formula	space group	case	method	result	lab value
A-type Eu2O3	P-3m1	at 300 K	r2SCAN	lattice thermal conductivity (kL) 6.6 W/(m·K); isotope-pure lattice thermal conductivity (LTC) 6.6 W/(m·K); lattice contribution to the thermal conductivity with 100 nm grains 4.6 W/(m·K); lattice thermal diffusivity (D_lat) 2.7 mm²/s; volumetric specific heat at constant volume 2.46 MJ/(m³ K); Cv-weighted anharmonic phonon linewidth as % of frequency 2.6	Eu2O3 (Ia-3): thermal conductivity = 3.42 W/(m K) (298 K)
Ba₂InTiS₅	#36	at 300 kelvin	r2SCAN+rVV10	lattice thermal conductivity (kL) 1.6 W/(m·K); isotope-pure lattice thermal conductivity (LTC) 1.6 W/(m·K); lattice contribution to the thermal conductivity with 100 nm grains 1.2 W/(m·K); lattice thermal diffusivity (D_lat) 1.0 mm²/s; volumetric specific heat at constant volume 1.54 MJ/(m³ K); Cv-weighted anharmonic phonon linewidth as % of frequency 2.8	-
Ba₂Cu₃O₅	#65	at 600 kelvin	r2SCAN	κL,a 3.5 W/(m·K); lattice thermal conductivity along the b axis 2.6 W/(m·K); phonon thermal conductivity parallel to c 1.5 W/(m·K)	-
ZnMnP₂O₇	#14	at 300 kelvin	r2SCAN+U	lattice thermal conductivity (kL) 3.0 W/(m·K); isotope-pure lattice thermal conductivity (LTC) 3.0 W/(m·K); lattice contribution to the thermal conductivity with 100 nm grains 2.3 W/(m·K); lattice thermal diffusivity (D_lat) 1.2 mm²/s; volumetric specific heat at constant volume 2.42 MJ/(m³ K); Cv-weighted anharmonic phonon linewidth as % of frequency 2.7	-
melilite-type Ba₂ZnGe₂O₇	-	at 300 kelvin	r2SCAN	κL,a 2.5 W/(m·K); lattice thermal conductivity along the b axis 2.5 W/(m·K); phonon thermal conductivity parallel to c 1.9 W/(m·K)	-
Li3FeN2	Ibam	at 600 K	r2SCAN	κL,a 5.3 W/(m·K); lattice thermal conductivity along the b axis 3.6 W/(m·K); phonon thermal conductivity parallel to c 8.9 W/(m·K)	-
PbZrO3	P21/c	at 300 K	r2SCAN	lattice thermal conductivity (kL) 2.8 W/(m·K); isotope-pure lattice thermal conductivity (LTC) 2.8 W/(m·K); lattice contribution to the thermal conductivity with 100 nm grains 2.1 W/(m·K); lattice thermal diffusivity (D_lat) 1.2 mm²/s; volumetric specific heat at constant volume 2.29 MJ/(m³ K); Cv-weighted anharmonic phonon linewidth as % of frequency 3.3	PbZrO3 (Pbam): thermal conductivity = 0.0136 W/(cm K) (ceramic, 345.2 K, 74.5% dense, measured in vacuum)
ZnNi9O10	P-1	at 300 K	r2SCAN+U	lattice thermal conductivity (kL) 21 W/(m·K); isotope-pure lattice thermal conductivity (LTC) 22 W/(m·K); lattice contribution to the thermal conductivity with 100 nm grains 11 W/(m·K); lattice thermal diffusivity (D_lat) 5.8 mm²/s; volumetric specific heat at constant volume 3.66 MJ/(m³ K); Cv-weighted anharmonic phonon linewidth as % of frequency 1.7	-
wurtzite-derived Zn₃MoN₄	-	at 600 kelvin	r2SCAN	κL,a 14 W/(m·K); lattice thermal conductivity along the b axis 13 W/(m·K); phonon thermal conductivity parallel to c 16 W/(m·K)	-
T′-Pr₂CuO₄	-	at 300 kelvin	r2SCAN	lattice thermal conductivity (kL) 7.4 W/(m·K); isotope-pure lattice thermal conductivity (LTC) 7.4 W/(m·K); lattice contribution to the thermal conductivity with 100 nm grains 5.3 W/(m·K); lattice thermal diffusivity (D_lat) 3.0 mm²/s; volumetric specific heat at constant volume 2.48 MJ/(m³ K); Cv-weighted anharmonic phonon linewidth as % of frequency 2.6	-
half-Heusler TiCoSb	F-43m	at 600 K	r2SCAN	lattice thermal conductivity (kL) 12 W/(m·K); isotope-pure lattice thermal conductivity (LTC) 12 W/(m·K); lattice contribution to the thermal conductivity with 100 nm grains 8.0 W/(m·K); lattice thermal diffusivity (D_lat) 4.9 mm²/s; volumetric specific heat at constant volume 2.42 MJ/(m³ K); Cv-weighted anharmonic phonon linewidth as % of frequency 0.86	-
Mg2MoO4	P4122	at 600 K	r2SCAN+U	lattice thermal conductivity (kL) 6.9 W/(m·K); isotope-pure lattice thermal conductivity (LTC) 7.0 W/(m·K); lattice contribution to the thermal conductivity with 100 nm grains 4.8 W/(m·K); lattice thermal diffusivity (D_lat) 2.1 mm²/s; volumetric specific heat at constant volume 3.39 MJ/(m³ K); Cv-weighted anharmonic phonon linewidth as % of frequency 2.3	-